{"compound": "Nb3MoAl4", "space_group": "Fmm2", "method": "SevenNet-0 (machine-learned potential)", "unit cell volume (Z = 4) [Å³]": 532.0, "volume per atom [Å³]": 16.63}
{"compound": "delta-TiN", "method": "DFT (PBE)", "volume of the unit cell [Å³]": 76.68, "number of atoms in the cell": 8}